DFT results

Task: estimate the r2SCAN result for CuAlTeS (I212121).
Answer: electrons per atom (filled shells, Cu 3d) 9.8, band centre from the valence band top (filled shells, Cu 3d) -1.81 eV, electrons per atom (filled shells, Al 3p) 1.7, electrons per atom (filled shells, Te 5s) 1.7, band centre from the valence band top (filled shells, Te 5s) -11.61 eV and electrons per atom (filled shells, Te 5p) 4.6